First-principles data

Compound; Space group; Theory; Energy of formation [eV per atom]
potassium chromium tin oxide KCrSnO4; Pm; r2SCAN meta-GGA; -2.1